We ran r2SCAN+rVV10 with HSE06 band edges on a Cl-site vacancy (VCl) in C₁₄H₁₄Cl₂N₄Zn (P2₁, #4) (site at 0.08 0.18 0.37, multiplicity 2, Wyckoff letter a) and found that its zero-phonon line for hole capture in charge state 0 is 3.31 eV, its lattice relaxation energy for hole capture by the 0 charge state is 1.37 eV, its mean energy of the phonons coupled to hole capture by a centre of charge 0 is 33 meV, its lower-bound estimate of the Huang–Rhys parameter S for hole trapping in charge state 0 is 41.8, its classical barrier height E_b for nonradiative h⁺ capture at q = 0 is 0.68 eV and its free-to-bound emission peak (radiative hole capture, initial q = 0) is 1.94 eV.